Compound; Symmetry; Method; Result
HgCaAs; P-62m, hexagonal; PET-OMAD-S (machine-learned potential); unit cell volume (9 atoms) 209.9 Å³
PdK2Cl4; P4/mmm, tetragonal; r2SCAN; unit cell volume (Z = 1) 203.5 Å³
CsCl-type HgLu; -; SCAN; "unit cell volume 45.70 Å³; number of atoms in the cell 2; volume per atom 22.85 Å³"
Cd6SeTe5; P2/m, monoclinic; PBEsol; "unit cell volume 315.6 Å³; number of formula units Z 1; volume per atom 26.30 Å³"
NaAcTe2; R-3m; r2SCAN+D3(BJ); "unit cell volume (hexagonal axes) 434.6 Å³; number of formula units Z 3; volume per atom 36.22 Å³"
BiTeI; P63mc; r2SCAN+D3(BJ); unit cell volume (6 atoms) 231.8 Å³
Ca3Ta2O8; I41/a; r2SCAN; "unit cell volume 1367 Å³; number of atoms in the cell 104"
Al15GaC8S8; C2, monoclinic; r2SCANh; "unit cell volume 971.5 Å³; number of formula units Z 2; volume per atom 15.18 Å³"
In2ZnAl3; P4/mmm, tetragonal; r2SCAN; "unit cell volume (6 atoms) 115.1 Å³; volume per atom 19.18 Å³"
antiperovskite InTi3N; -; PBEsol; "unit cell volume 71.47 Å³; number of formula units Z 1"
Al2InP2As; P3m1, trigonal; PW91; "unit cell volume 143.0 Å³; number of formula units Z 1; volume per atom 23.84 Å³"
Zn2Ni6C; P4/mmm, tetragonal; PBEsol; "unit cell volume 94.84 Å³; number of formula units Z 1"
AlNiAsSe; P3m1, trigonal; r2SCAN+rVV10; unit cell volume (20 atoms) 373.4 Å³
TlInS2; I4/mcm, tetragonal; PBEsol; "unit cell volume 403.0 Å³; number of atoms in the cell 16; volume per atom 25.19 Å³"
GaB3As3P; P3m1, trigonal; HSE06; unit cell volume (8 atoms) 120.7 Å³
Lu2ScTl9; P-3m1; PET-OMAD-S (machine-learned potential); unit cell volume (Z = 1) 297.9 Å³